Calculations on tetragonal PaPd₆Bi (space group #123) with DFT-r2SCAN yield a unit cell volume (Z = 1) of 140.0 Å³ and a volume per atom of 17.50 Å³.
With MACE-MPA-0 (machine-learned potential), we obtain for hexagonal Ni₃In₂Bi (space group #194) a unit cell volume (12 atoms) of 219.7 Å³ and a volume per atom of 18.31 Å³.
With r2SCAN+U+rVV10, we obtain for CsNiRuCl6 (space group P312) a unit cell volume (Z = 1) of 257.4 Å³ and a volume per atom of 28.60 Å³.
With DFT-r2SCAN, we obtain for TiMo2SiN2 (space group P4mm) a unit cell volume (Z = 1) of 72.44 Å³ and a volume per atom of 12.07 Å³.
Calculations on monoclinic NbO₂ (space group #12) with DFT-r2SCAN yield a unit cell volume (Z = 8) of 324.8 Å³.
Calculations on Nb2CN (space group Imm2) with DFT-PBE yield a unit cell volume of 89.95 Å³ and a number of formula units Z of 2.
With DFT-PBEsol, we obtain for orthorhombic Ta₂CuAl (space group #47) a unit cell volume (4 atoms) of 61.89 Å³.
With DFT-r2SCAN, we obtain for ZrPdAu2 (space group Pmmn) a unit cell volume of 139.9 Å³ and a number of formula units Z of 2.
Calculations on 51R-SiC (space group #160) with MEAM (force field) yield a unit cell volume (hexagonal axes) of 1056 Å³ and a number of formula units Z of 51.
With HSE06+D3, we obtain for rhombohedral Sb₂Te₃ (space group #166) a unit cell volume (hexagonal axes, 15 atoms) of 456.4 Å³.
With r2SCAN+D3(BJ)-ATM, we obtain for orthorhombic V₅Si (space group #65) a unit cell volume of 154.5 Å³, a number of atoms in the cell of 12 and a volume per atom of 12.88 Å³.
With DFT-r2SCAN, we obtain for W2AlGe3 (space group Amm2) a unit cell volume of 180.0 Å³ and a number of formula units Z of 2.